Calculated properties

cubic SnO2 in Pa-3, No. 205, (100) facet, terminated by O over Sn, from the bulk band edges by HSE → surface ionization energy 9.1 eV [experiment: SnO2 (P42/mnm): surface ionisation energy 8.6 eV]